[DFT (r2SCAN)] La2Pd2Au3 [C2/m]: volume of the conventional unit cell = 303.7 Å³, number of atoms in the cell = 14, volume per atom = 21.70 Å³
[DFT (r2SCAN)] La3RuAg [P-1]: unit cell volume = 292.7 Å³, number of formula units Z = 2
[DFT (PBE)] hexagonal Ag2O [P-3m1]: conventional cell volume = 44.07 Å³, number of atoms in the cell = 3
[DFT (PBEsol)] L10 MnPd [P4/mmm] (remark: not the ground state): unit cell volume (2 atoms) = 28.98 Å³
[DFT (PBEsol)] Co5PtAl8 [P2/m]: conventional cell volume = 182.6 Å³, number of atoms in the cell = 14, volume per atom = 13.04 Å³
[DFT (r2SCAN)] LiSrGaH6 [F-43m]: unit cell volume (Z = 4) = 400.0 Å³
[DFT (r2SCAN)] YNi2Au3 [Pca21]: unit cell volume = 397.0 Å³, number of formula units Z = 4, volume per atom = 16.54 Å³
[HSE06+D3] Ga7AlTeSe7 [P3m1]: volume of the unit cell = 413.4 Å³, number of formula units Z = 1
[DFT (r2SCAN)] Hf4CoGe [P4/mcc]: unit cell volume (Z = 2) = 223.4 Å³
[DFT (r2SCAN)] CdHg2S2Se [C2]: volume of the conventional unit cell (Z = 2) = 303.9 Å³
[PET-OMat-S (machine-learned potential)] MgMn5Se6 [P-62m]: unit cell volume = 292.9 Å³, number of formula units Z = 1
[DFT (r2SCAN)] Tl2SnTe [I-42d]: unit cell volume = 628.5 Å³, number of formula units Z = 4